First-principles data

Crystal & Space group & Theory & Volume per atom [Å³/atom] \\
\hline
RuAl$_{3}$ & P4$_{2}$/mnm, No. 136 & r2SCAN & 17.3 \\
NbW$_{2}$B$_{6}$ & R$\bar{3}$m, No. 166 & rev-vdW-DF2 & 9.0 \\